r2SCAN run on Nb2MoO8 (No. 35) finished: electron band mass = 1.52 mₑ
PBEsol run on Ta3Ru4Cu (Pmmm), neutral B interstitial, 32-atom cell, from the pure elements finished: formation energy E_f = 0.42 eV
r2SCAN+rVV10 run on cubic SrTiO3 (110) grown on trigonal Rb2PtC2 (10-10) finished: ideal work of separation = 0.441 J/m², shortest interatomic distance across the interface = 2.72 Å, interfacial dipole shift = 2.07 eV
r2SCAN+SOC run on V2CrGa (No. 131) finished: magnetocrystalline anisotropy constant = 0.15 MJ/m³, magnetocrystalline anisotropy energy = 0.017 meV per magnetic atom
r2SCAN+rVV10 run on hexagonal Hf5Ge3 (0001) grown on InSe (0001) [P63/mmc] finished: shortest interatomic distance across the interface = 2.60 Å, interfacial dipole shift = -1.77 eV
r2SCAN+SOC run on Cd2GeSiAs4 (No. 82), holes (remark: The undoped crystal's own electrons and holes change the coefficient by 10 μV/K or more up to 10¹⁸ per cm³ at 900 K, and the second set's often at heavier doping and lower temperature too. Those values hang on the gap, and on giving electrons and holes the same relaxation time. r2SCAN usually makes a gap too narrow. HSE06 gives these bands a gap of 1.01 eV) finished: Seebeck coefficient at room temperature and a carrier concentration of 1e+18 cm⁻³ = 353 μV K⁻¹, Seebeck coefficient at room temperature and a carrier concentration of 1e+19 cm⁻³ = 192 μV K⁻¹, Seebeck coefficient at room temperature and a carrier concentration of 1e+20 cm⁻³ = 103 μV K⁻¹, Seebeck coefficient at room temperature and a carrier concentration of 1e+21 cm⁻³ = 44 μV K⁻¹
r2SCAN+rVV10 run on CsSr2Br5 (No. 71) finished: energy above the convex hull = 28 meV per atom, cohesive energy per atom = 3.84 eV per atom, theoretical density = 4.14 g/cc
r2SCAN+U shifted to the HSE06 gap run on Co2MnFe3(PO4)6 (R3) finished: calculated absorption onset relative to the band gap = 0.06 eV, direct absorption onset at α = 10 μm⁻¹ = 1.86 eV, direct optical absorption coefficient α at λ = 589 nm = 9.2 per μm, ideal solar cell efficiency η (thickness L = 0.5 μm, direct absorption) = 28.0 %